DFT results

When Hg-1223 (Ba2Ca2Cu3HgO8) is calculated with r²SCAN+U, the energy above hull is 5 meV/atom, the density is 6.09 g/cm³ and the formation energy with spin-orbit coupling is -1.977 eV/atom.
When Ba4AgAu3 (space group Pmm2, No. 25) is calculated with DFT-r2SCAN, the absorption of a small sphere in water (400 to 700 nm) is 37 μm²/μm³ and the absorption of a small sphere in water (700 to 1350 nm) is 9.4 μm²/μm³.
We ran DFT-r2SCAN on Ni4Ga3Al (space group Im-3m, No. 229) and found that its volume is 11.9 Å³/atom.
We ran r²SCAN with spin–orbit coupling on Hg3AsS4Cl (space group P6_3mc, No. 186) and found that its undoped Seebeck coefficient (900 K) is -659 μV/K.
We ran r²SCAN+U on LiMn(SO4)(OH) (space group P2_1/c, No. 14) and found that its net magnetic moment is 0.00 μB/atom.
When Au3InBi (space group P3m1, No. 156) ((0001) in-plane biaxial strain of +3%) is calculated with WC, the volume is 23.4 Å³/atom.
When Pd3PtIn2 (space group Cmmm, No. 65) is calculated with DFT-r2SCAN, the field gradient Vzz (In) is -2.70 ×10²¹ V/m², the field gradient's asymmetry (In) is 0.42, the quadrupole coupling size (In) is 50.3 MHz and the highest NQR line (In) is 8.26 MHz.
When Zn3Al2S5Se (space group R3, No. 146) ((0001) in-plane biaxial strain of +1%) is calculated with PET-OMat-S (machine-learned potential), the volume is 22.2 Å³/atom.
We ran SCAN+rVV10 on Co5PdGe3 (space group Amm2, No. 38) (remark: doubtful: it includes the strain energy of another functional's geometry) and found that its formation energy is -0.16 eV/atom.
When Mn5FeCo4 (space group P4/mmm, No. 123) is calculated with DFT-r2SCAN, the net magnetic moment is 1.82 μB/atom.
When NaP (space group P2_12_12_1, No. 19) is calculated with DFT-r2SCAN (remark: signs depend on the cell's orientation), the Pockels coefficient (r41) is 2.65 pm/V, the Pockels coefficient (r63) is 1.52 pm/V and the Pockels coefficient (r52) is 1.22 pm/V.
When a F-for-S substitution in AuAsS (space group Pca2_1, No. 29) (in the growth regime where the defect forms most readily) is calculated with r²SCAN+rVV10 with HSE06 band edges, the formation energy with Fermi level at valence band top (charge +1) is 1.45 eV, the formation energy with Fermi level at valence band top (charge 0) is 2.05 eV, the formation energy with Fermi level at valence band top (charge -1) is 2.38 eV, the formation energy with Fermi level at valence band top (charge -2) is 3.23 eV and the formation energy with Fermi level at valence band top (charge -3) is 4.28 eV.
When Ag5HgCl12 (space group P-1, No. 2) is calculated with r²SCAN+rVV10, the energy above hull is 18 meV/atom, the cohesive energy is 2.40 eV/atom, the density is 4.41 g/cm³ and the formation energy with spin-orbit coupling is -0.601 eV/atom.
When cubic Mg3NF3(100) deposited on cubic zinc telluride (110) is calculated with r²SCAN+rVV10 with HSE06 band edges, the valence offset (film less substrate) is -2.21 eV and the conduction offset (film less substrate) is 1.24 eV.
When a B2 LiTl(110)/rhombohedral gallium oxide (0001) junction, coincidence cell 3 is calculated with r²SCAN+rVV10 (remark: this method failed a lab check: work of separation), the work of separation is 1.91 J/m².
We ran r²SCAN+rVV10 on CsK2Br3 (space group P-3m1, No. 164) and found that its computed band gap is 4.89 eV.
When CrVSe4 (space group P2/m, No. 10) is calculated with r²SCAN+rVV10, the formation energy is -0.74 eV/atom.
We ran r²SCAN+U on Na3Y2CrO6 (space group C2/m, No. 12) and found that its mean Bader charge (Na) is 0.86 e, its mean Bader charge (Y) is 2.15 e, its mean Bader charge (Cr) is 1.81 e and its mean Bader charge (O) is -1.45 e.
When WRh5 (space group Cmmm, No. 65) is calculated with DFT-r2SCAN, the interband ε2 (0.5 eV) is 148, the interband ε2 (0.75 eV) is 104, the interband ε2 (1 eV) is 82, the interband ε2 (1.25 eV) is 65, the interband ε2 (1.5 eV) is 62 and the interband ε2 (2 eV) is 46.
We ran DFT-r2SCAN on BaMgAg2Ga (space group Imm2, No. 44) and found that its unscreened plasma energy of free electrons is 4.39 eV, its least unscreened plasma energy over polarisations is 3.32 eV, its lowest plasmon is 8.77 eV, its plasmonic quality −ε1/ε2 at 633 nm is 0.88, its sunlight absorbed by an opaque piece is 33 % and its daylight through a 10 nm film is 35 %.
When a neutral Bi vacancy in BiInS (space group C2/m) (Bi-rich) is calculated with r²SCAN+rVV10, the unrelaxed formation energy is 2.05 eV and the change of net moment is 1 μB.
When electrons in the conduction band of huntite-type HoAl3(BO3)4 is calculated with r²SCAN with spin–orbit coupling, the highest power factor over relaxation time (300 K) is 13 ×10¹⁰ W/(m K² s), the highest power factor over relaxation time (600 K) is 17 ×10¹⁰ W/(m K² s) and the highest power factor over relaxation time (900 K) is 16 ×10¹⁰ W/(m K² s).
We ran DFT-HSE06 on Wadsley–Roth Nb9VO25 and found that its computed band gap is 3.51 eV.
We ran r²SCAN with HSE06 band edges on a H interstitial in CoSbS3 (space group Pnma, No. 62) (in the growth regime where the defect forms most readily) and found that its formation energy with Fermi level in mid gap is 0.94 eV.